{"compound": "YVCu₂Te₄", "space_group": "P2/m", "method": "DFT-PBEsol", "remark": "another spin order may be lower", "magnetic moment [μB per formula unit]": 2.13}